Simulation summary

C<sub>3</sub>ZnZr<sub>4</sub> (space group P6<sub>3</sub>/mmc, hexagonal) was studied in DFT (r2SCAN), where its E<sub>f</sub> equals -0.8 eV atom⁻¹.